Calculated properties

Ta3TiCo2 [Fmm2] by LDA → density of states within about 0.4 eV of the Fermi energy 0.991 states/eV per atom
CsV₂S₂O [P4/mmm] by r²SCAN+rVV10 → density of states within about 0.4 eV of the Fermi energy 0.298 states/eV per atom, largest on-site spin moment 1.733 μ_B
La-Pd-Ag compound La₃Pd₄Ag₄ [Immm], on the lattice of La3Pd4Zn4 by HSE06 → density of states within about 0.4 eV of the Fermi energy 0.398 states/eV per atom
Mg-La-Y compound Mg₄La₅Y₃ [I4/mmm] by LDA → density of states within about 0.4 eV of the Fermi energy 1.175 states/eV per atom
Cu-Rh-Al compound CuRhAl₂ [P4/mmm] by r²SCAN-L → density of states within about 0.4 eV of the Fermi energy 0.369 states/eV per atom
vanadium gallium sulfide (V₂GaS₄) [I4₁/amd], +2% uniaxial strain along [110], other dimensions held by HSE06 (remark: doubtful: the run may have ended in a false, metastable or unconverged electronic or spin state) → density of states within about 0.4 eV of the Fermi energy 0.178 states/eV per atom
YHfNi [P4/nmm] by r²SCAN → density of states within about 0.4 eV of the Fermi energy 0.872 states/eV per atom
Mn-Fe-Ni-Ga compound MnFeNiGa [F-43m], substitutional mercury impurity at the gallium site, 1 in 8 by r²SCAN+rVV10 (remark: doubtful: the cell isn't fully relaxed) → density of states within about 0.4 eV of the Fermi energy 0.626 states/eV per atom, spin polarisation in the vicinity of the Fermi level -33.53 %, net μ_spin per cell 49.35 μ_B, largest on-site spin moment 3.517 μ_B
AlIn3 [P63/mmc] by PBEsol → density of states within about 0.4 eV of the Fermi energy 0.464 states/eV per atom, highest phonon frequency at q = 0 for the cell used in the calculation 154.0 cm⁻¹
Y-Ni-Zn compound YNiZn₁₁ [P-1], neutral zinc vacancy defect (next to 10 Zn), 26-atom cell by PBEsol → density of states within about 0.4 eV of the Fermi energy 0.406 states/eV per atom
Sn₃Si₄C₃ [P1] by SG4 → density of states within about 0.4 eV of the Fermi energy 0.206 states/eV per atom
Sc₆As₄TeS [C2/m] by LDA → density of states within about 0.4 eV of the Fermi energy 0.333 states/eV per atom, energy of mixing ΔE_mix (reference states: Sc₃As₂S and Sc₃As₂Te, both in space group Immm) 5.341 meV atom⁻¹